ordered Sr₀.₅Ca₀.₅Ga (space group Cmcm, no. 63) by DFT (r2SCAN) => average Bader volume per Sr atom 24.0 Å³, average Bader volume per Ca atom 16.4 Å³, average Bader volume per Ga atom 37.8 Å³
Y₂Ag₅F₁₂ (space group C2/m, no. 12) by DFT (r2SCAN) => average Bader volume per Ag atom 18.3 Å³, average Bader volume per Y atom 12.7 Å³, average Bader volume per F atom 15.2 Å³
C₂H₆ClCuN₇ (space group P2₁/c, no. 14) by r2SCAN+rVV10 => average Bader volume per Cu atom 9.9 Å³, average Bader volume per C atom 8.2 Å³, average Bader volume per N atom 13.3 Å³, average Bader volume per H atom 5.0 Å³, average Bader volume per Cl atom 26.5 Å³
Ba2Sr6RhPd (space group Fm-3m) by DFT (r2SCAN) => average Bader volume per Ba atom 59.1 Å³, average Bader volume per Sr atom 32.6 Å³, average Bader volume per Rh atom 71.1 Å³, average Bader volume per Pd atom 63.9 Å³
Na₂LuMoO₄(PO₄) (space group Ibca, no. 73) by DFT (r2SCAN) => average Bader volume per Na atom 9.7 Å³, average Bader volume per Lu atom 11.2 Å³, average Bader volume per Mo atom 11.2 Å³, average Bader volume per P atom 2.7 Å³, average Bader volume per O atom 17.0 Å³
KTlHg₂Cl₆ (space group C2/c, no. 15) by r2SCAN+rVV10 => average Bader volume per K atom 20.4 Å³, average Bader volume per Tl atom 28.8 Å³, average Bader volume per Hg atom 23.0 Å³, average Bader volume per Cl atom 30.5 Å³
Sc₄Ni₂Ru (space group R-3m, no. 166) by DFT (r2SCAN) => average Bader volume per Sc atom 12.1 Å³, average Bader volume per Ni atom 26.0 Å³, average Bader volume per Ru atom 23.8 Å³
Cu5SnO4(BO3)2 (space group P21/c) by r2SCAN+U => average Bader volume per Cu atom 9.6 Å³, average Bader volume per Sn atom 9.8 Å³, average Bader volume per B atom 1.6 Å³, average Bader volume per O atom 12.4 Å³
Ca₃Ag₂Au (space group P4/mmm, no. 123) by DFT (r2SCAN) => average Bader volume per Ca atom 14.7 Å³, average Bader volume per Ag atom 34.2 Å³, average Bader volume per Au atom 34.6 Å³
Ir₂Cu₂Zn₅ (space group P-1, no. 2) by DFT (r2SCAN) => average Bader volume per Ir atom 19.1 Å³, average Bader volume per Cu atom 12.1 Å³, average Bader volume per Zn atom 11.3 Å³
Cu₃Ga (space group P6₃/mmc, no. 194) by DFT (r2SCAN) => average Bader volume per Cu atom 11.9 Å³, average Bader volume per Ga atom 12.8 Å³
Cm₂Sb (space group I4/mmm, no. 139) by r2SCAN+rVV10 => average QTAIM atomic volume of Cm 25.4 Å³, average Bader volume per Sb atom 36.9 Å³
SnTaV₃O₁₂ (space group R3c, no. 161) by DFT (r2SCAN) => average Bader volume per Sn atom 9.6 Å³, average Bader volume per Ta atom 9.1 Å³, average Bader volume per V atom 7.7 Å³, average Bader volume per O atom 17.5 Å³
CaCo₂CP (space group Cmcm, no. 63) by DFT (r2SCAN) => average Bader volume per Ca atom 11.2 Å³, average Bader volume per Co atom 11.3 Å³, average Bader volume per C atom 12.1 Å³, average Bader volume per P atom 16.5 Å³
In3AlF6 (space group Fmmm) by DFT (r2SCAN) => average Bader volume per In atom 27.2 Å³, average Bader volume per Al atom 3.0 Å³, average Bader volume per F atom 14.4 Å³
KTaBr₃Cl₃ (space group R3m, no. 160) by r2SCAN+rVV10 => average Bader volume per K atom 22.9 Å³, average Bader volume per Ta atom 11.3 Å³, average Bader volume per Br atom 36.5 Å³, average Bader volume per Cl atom 32.4 Å³